r2SCAN meta-GGA gives Pt6AlGe (I-42m) a theoretical bandgap energy of 0.00 eV.
r²SCAN+U+rVV10 gives monoclinic Rb$_3$NaTi$_2$Cl$_9$ (Cm, #8) a theoretical bandgap energy of 0.34 eV.
optB88-vdW predicts that Cs2KAlCl6 (Fm-3m) has a theoretical bandgap energy of 4.61 eV.
HSE06 hybrid DFT gives the tetragonal ZrTiAg (100) surface (P4/nmm, #129) (10.4 Å thick film) a theoretical bandgap energy of 0.00 eV.
HSE06 hybrid DFT gives tetragonal Cs$_4$TlI$_4$Cl (I4, #79) (under uniaxial strain of -1.6% in the [100] direction) a theoretical bandgap energy of 4.63 eV.
GLLB-SC predicts that HfSnS4 (P3m1) (+4.5% uniaxial strain along [1-100], other dimensions held) has a theoretical bandgap energy of 2.20 eV.
DFT (PBEsol) predicts that BaSr3AsGe3 (Pmm2) has a theoretical bandgap energy of 0.00 eV.
DFT (PBEsol) predicts that rhombohedral Ag$_8$SF$_6$ (R$\bar{3}$, #148) ((10$\bar{1}$0)-plane biaxial strain: +0.5%) (remark: doubtful: the gap is so narrow that the bands may be crossed or inverted) has a theoretical bandgap energy of 0.05 eV.
HSE12 predicts that cubic CuSnBi (F$\bar{4}$3m, #216) (pressurized to 3 GPa) has a theoretical bandgap energy of 0.00 eV.
r2SCAN meta-GGA gives monoclinic LiCaGdSe$_3$ (C2/m, #12) a theoretical bandgap energy of 1.58 eV.
TASK gives rhombohedral ZnInAsS (R3m, #160) a theoretical bandgap energy of 1.35 eV.
HISS+SOC gives the rhombohedral Au$_2$SnSb (11$\bar{2}$0) surface (R3m, #160) (6.2 Å thick film) a theoretical bandgap energy of 0.00 eV.